{"compound": "Ge5 S1 Se4", "space_group": "Pnma", "method": "r2SCAN+rVV10", "unit cell volume [Å³]": 926.8, "number of atoms in the cell": 40, "volume per atom [Å³]": 23.17}